First-principles data

Crystal & Space group & System & Method & Result \\
\hline
Ba7Ga(BO3)6 & #148 & - & r²SCAN & ΔEf -2.87 eV atom⁻¹ \\
In3GaAs2Sb2 & #42 & ε_biax = +1.5% in the (001) plane & r²SCAN0 & calculated energy band gap 1.06 eV \\